Calculated properties

- NdAu3In3 in Pmmn: DFT-r2SCAN (remark: 4f moments left out) magnetic moment 0.00 μB per formula unit
- TiBe12 in I4/mmm: DFT-PBE net magnetic moment 0.00 μB per formula unit